Calculated properties

crystal	space group	theory	magnetic moment per atom [μB per atom]
Na4OI2	I4/mmm	r2SCAN+rVV10	0.00
Na3FeO3	#2	r2SCAN	0.00